| formula | space group | theory | remark | result |
|---|---|---|---|---|
| trigonal CoZnO$_2$ | P3m1 | PBE | not the ground state | volume of the conventional unit cell 48.67 Å³; number of atoms in the cell 4 |
| CrTi2MoN4 | P3m1 | MACE-MPA-0 (machine-learned potential) | - | cell volume 76.06 Å³; number of atoms in the cell 8 |